Simulation summary

1. Ag3NbSe2S2 in Cmm2, (1 1 0) slab, a half-occupied layer of Ag termination above Se, from the bulk band edges: DFT-HSE06 surface electron affinity χ 2.61 eV
2. SrSi6N8 in Imm2, (110) surface, ending in half a plane of Sr over N, from the bulk band edges: DFT-HSE06 surface electron affinity χ 0.73 eV
3. CsUO2(SeO3)Cl in P2_1/c, (0 1 0) slab, a half-occupied layer of Cs termination above O, Cl, 2 O, USe, O, O, O, O, USe, 2 O, Cl, O, 2 Cs and O, from the bulk band edges: DFT-r2SCAN surface electron affinity χ 4.23 eV
4. h-BN, 2D slab, 1 layer: HSEsol surface electron affinity χ 0.94 eV [lab value: BN (cubic, F-43m): surface electron affinity = -0.3 eV]
5. Gd6IrO12 in R-3, (11-20) surface, ending in Gd over O, from the bulk band edges: DFT-r2SCAN surface electron affinity χ 2.95 eV
6. Ti3Ni4Sb4 in I-42m, (110) surface, ending in Ni over Ti2Sb2, from the bulk band edges: DFT-HSE06 surface electron affinity χ 3.80 eV
7. Ba4Mg(CN2)4F2 in P2_1/c, (0 1 0) slab, a half-occupied layer of N termination above 2 Ba, from the bulk band edges: DFT-r2SCAN surface electron affinity χ 0.62 eV
8. Ruddlesden-Popper Rb2CdCl4, (0 0 1) slab, Cl termination above Rb, from the bulk band edges: r2SCAN+rVV10 surface electron affinity χ 2.54 eV
9. CsSnSe3 in P-1, (0 1 0) slab, Cs termination above Se, from the bulk band edges: DFT-HSE06 surface electron affinity χ 3.13 eV
10. CaGa2S4 in Fddd, (0 1 1) slab, S termination above 3 S, from the bulk band edges: DFT-HSE06 surface electron affinity χ 3.70 eV
11. Ga(SO4)F in P-1, (001) surface, ending in half a plane of Ga over O, from the bulk band edges: DFT-HSE06 surface electron affinity χ 3.98 eV
12. AgHfF5 in Immm, (0 0 1) slab, F termination above AgHfF3, from the bulk band edges: DFT-HSE06 surface electron affinity χ 3.62 eV
13. rock salt SrS, (1 1 0) slab, 6.3 Å film: rVV10 surface electron affinity χ 2.77 eV
14. Ca3As2 in P-3m1, (0001) surface, ending in Ca over As, from the bulk band edges: r2SCAN+rVV10 surface electron affinity χ 1.49 eV
15. KAuF6 in R-3m, (01-12) surface, ending in F over 2 F, from the bulk band edges: DFT-HSE06 surface electron affinity χ 6.34 eV
16. type-I clathrate Si, (2 1 1) slab, a half-occupied layer of Si termination above a half-occupied layer of Si, a half-occupied layer of Si and Si, from the bulk band edges: DFT-r2SCAN surface electron affinity χ 4.26 eV [lab value: Si (Fd-3m): surface electron affinity = 4.05 eV (bulk)]
17. Rb2Pt(CN)4 in Imma, (0 0 1) slab, 2 N termination above a half-occupied layer of Rb and 2 C, from the bulk band edges: DFT-HSE06 surface electron affinity χ 3.49 eV
18. Bi3(TeO6)(BO3) in P6_3, (10-10) slab, 2 O termination above O, from the bulk band edges: DFT-HSE06 surface electron affinity χ 3.37 eV
19. Pb5CdS6 in C2/m, (1 0 0) slab, 10.1 Å film: DFT-PBEsol surface electron affinity χ 4.58 eV
20. Na3Sr3GaP4 in P6_3mc, (10-10) slab, Sr termination above 2 Na, from the bulk band edges: DFT-HSE06 surface electron affinity χ 1.11 eV
21. Li5CuO4, (100)-oriented slab, about 10 Å thick (on the ordered crystal's own axes): TASK electron affinity χ 2.67 eV
22. CuInSeS in Cc, (1 1 -1) slab, Cu termination above Se, from the bulk band edges: DFT-r2SCAN surface electron affinity χ 4.91 eV
23. SrBiMnFeO6 in R3, (11-20) slab, O termination above O and O, from the bulk band edges: r2SCAN+U surface electron affinity χ 4.86 eV
24. SrLaO2(O2) in Cm, (1 1 0) slab, Sr termination above O, from the bulk band edges: DFT-HSE06 surface electron affinity χ 2.14 eV